rhombohedral Mg16Sn15GeO48 (R3, rhombohedral)
functional: r2SCANh
computed SOC-corrected band gap: 4.52 eV
ρ_calc: 5.64 g/cc
E_compound − E_competing phases: 18 meV atom⁻¹

Zn2Ti3O8 (P4332), electrons
functional: r2SCAN+SOC
Seebeck coefficient S at T = 600 K and doping concentration 1e+18 cm⁻³: -575 μV/K
Seebeck coefficient S at T = 600 K and doping concentration 1e+19 cm⁻³: -378 μV/K
Seebeck coefficient S at T = 600 K and doping concentration 1e+20 cm⁻³: -191 μV/K

orthorhombic Y3Rh4Ge4 (Immm, orthorhombic)
functional: r2SCAN
ε2 at 3 eV excluding the intraband (Drude) term: 14
ε2 at 5 eV excluding the intraband (Drude) term: 6.7

B2PSb (R3m), +4.5% biaxial strain in the (0001) plane
functional: HSEsol
computed minimum direct band gap: 1.471 eV

rhombohedral Sr7CaAs4 (R3m, rhombohedral)
functional: HISS
remark: without LO-TO splitting
highest-frequency Γ mode without LO–TO splitting: 185 cm⁻¹

cubic NbFe4Ir (F-43m, cubic)
functional: r2SCAN+SOC
μ_orb of Nb (spins ∥ a): -0.054 μ_B
μ_orb of Fe (spins ∥ a): 0.092 μ_B
μ_orb of Ir (spins ∥ a): 0.139 μ_B

Ca3Ga2N4 (C2/c), C on N's site, site 8f at 0.12 0.33 0.02
functional: r2SCAN with HSE06 band edges
number of unpaired electrons in the 0 charge state: 1
number of unpaired electrons in the -1 charge state: 0.00

tetragonal Pr9Sb5O5 (P4/n, tetragonal)
functional: r2SCAN+rVV10
density of states at the Fermi energy: 0.25 per eV per atom